Computed values

r2SCAN+D4 run on ErPSe₄ in P-1 finished: shear modulus = 11 GPa, E-modulus = 29 GPa
LDA (VWN) run on HfNb₂TaC₄ in Pmmm finished: N(E) within ~0.2 eV of EF = 0.355 states/eV per atom
r2SCAN run on CuAuZn₂ in Pmmn finished: absorption cross section per particle volume (C_abs/V) for a small sphere immersed in water, 400 to 700 nm = 24 μm²/μm³, absorption cross section per particle volume (C_abs/V) for a small sphere immersed in water, 700 to 1350 nm = 1.3 μm²/μm³
phonons alone in r2SCAN, at 300 K run on Li₅Be₂Si₂ in P-3m1, spin-orbit: if heavy finished: resistivity due to phonon scattering at 300 K, calculated with the r2SCAN functional and any correction for spin-orbit interaction = 26.93 micro-ohm cm, r2SCAN electron mean free path at 300 K, including any spin-orbit correction = 12.2 nm
r2SCAN run on Ti₂Fe₃Sb₂ in R3m, at 300 K finished: a-axis phonon thermal conductivity κph = 11 W/mK, b-axis lattice thermal conductivity = 11 W/mK, lattice part of the thermal conductivity along c = 9.6 W/mK
OFR2 run on ordered W₀.₇₅Mo₀.₂₅S₀.₇₅Se₁.₂₅ in P3m1 finished: theoretical VBM–CBM gap = 0.74 eV
r2SCAN run on TiOF2 in C2221 finished: E above hull = 28 meV per atom, cohesive energy = 5.86 eV per atom, crystal density = 3.40 g/cc; vs expt.: TiOF2 (cubic, Pm-3m): density = 3.09 g/cm³ (X-ray diffraction)
r2SCAN+rVV10 run on Rb₂NaCaBr₅ in Cmc2₁ finished: CBM effective mass = 0.40 m0